Calculated properties

Q: What does SCAN give for rhombohedral ScBN2 (R3m)?
A: The unit cell volume (hexagonal axes, 12 atoms) is 120.2 Å³.

Q: What does r2SCAN give for orthorhombic Al7Ti2 (Fmmm)?
A: The volume of the unit cell is 571.8 Å³ and the number of formula units Z is 4.

Task: estimate the MACE-MPA-0 (machine-learned potential) result for CuPt-ordered AlGaAs2.
Answer: unit-cell volume (hexagonal axes) 282.3 Å³ and number of formula units Z 3

Task: estimate the r2SCAN result for PtPdGeSi (P4mm).
Answer: conventional cell volume 60.69 Å³ and number of formula units Z 1

Task: estimate the rev-vdW-DF2 result for hexagonal ZnCaGeSb2 (P-6m2).
Answer: unit cell volume 285.1 Å³ and number of atoms in the cell 10

Q: What does r2SCAN+D3(BJ) give for monoclinic BiSbSe4 (C2/m) (remark: doubtful: it relaxed to a cell whose proportions differ from the given one's by over 8%)?
A: The unit cell volume (Z = 2) is 326.2 Å³.

Task: estimate the r2SCAN result for CrN2 (P-6m2).
Answer: cell volume (Z = 1) 23.34 Å³

Task: estimate the HSE06 result for tetragonal In4TaHf (P4/mmm).
Answer: unit-cell volume 134.1 Å³, number of atoms in the cell 6 and volume per atom 22.35 Å³

Task: estimate the PBEsol result for orthorhombic trilithium tantalate (Li3TaO4) (Pmn21).
Answer: conventional cell volume (16 atoms) 178.2 Å³

Q: What does bond-order (force field) give for zinc telluride (ZnTe)?
A: The conventional cell volume (Z = 4) is 219.1 Å³.

Task: estimate the r2SCAN result for rhombohedral Ga2YSc2N5 (R3m).
Answer: unit cell volume (hexagonal axes, Z = 3) 337.5 Å³

Q: What does PET-MAD-S 1.6 (machine-learned potential) give for orthorhombic NbTaHf2ZrN5 (Imm2)?
A: The unit-cell volume is 227.9 Å³ and the number of formula units Z is 2.

Task: estimate the PET-OMat-S+D3(BJ) (machine-learned potential) result for trigonal Ga4TeSe3 (P3m1).
Answer: unit cell volume 413.1 Å³, number of formula units Z 2 and volume per atom 25.82 Å³

Task: estimate the LDA result for hexagonal MgSnSeTe (P63mc).
Answer: unit-cell volume (8 atoms) 235.4 Å³ and volume per atom 29.42 Å³

Task: estimate the GAM result for rhombohedral Cu3Sr (R-3m).
Answer: unit cell volume (hexagonal axes) 259.3 Å³ and number of formula units Z 3

Q: What does r2SCAN+rVV10 give for MgCdZn2S4 (I-4)?
A: The conventional cell volume (16 atoms) is 342.9 Å³.

Task: estimate the PBE result for orthorhombic tin(IV) oxide (SnO2) (Pbca).
Answer: unit cell volume 316.6 Å³ and number of atoms in the cell 24

Task: estimate the r2SCAN result for orthorhombic Fe3Sr2As4 (Ccce).
Answer: cell volume (36 atoms) 766.1 Å³ and volume per atom 21.28 Å³

Q: What does MACE-MPA-0 (machine-learned potential) give for tetragonal Al5Ni2Nb (I4/mmm)?
A: The volume of the conventional unit cell (Z = 2) is 221.5 Å³ and the volume per atom is 13.84 Å³.

Q: What does r2SCAN+rVV10 give for tetragonal Sn3GaCuMgAs6 (P-42m)?
A: The unit cell volume (Z = 2) is 609.6 Å³ and the volume per atom is 25.40 Å³.

Q: What does AM05 give for rhombohedral ordered Mg0.2Zn0.8O (R3m)?
A: The volume of the conventional unit cell (hexagonal axes) is 357.4 Å³ and the number of atoms in the cell is 30.

Q: What does r2SCAN+rVV10 give for triclinic C12H15N3S (P-1)?
A: The conventional cell volume (62 atoms) is 565.4 Å³.

Task: estimate the AM05 result for Sc3SnO (Pm-3m).
Answer: volume of the unit cell (Z = 1) 85.71 Å³ and volume per atom 17.14 Å³

Q: What does r2SCAN give for Mg3ZnPb2S4Se2 (P1)?
A: The volume of the unit cell is 316.6 Å³, the number of formula units Z is 1 and the volume per atom is 26.38 Å³.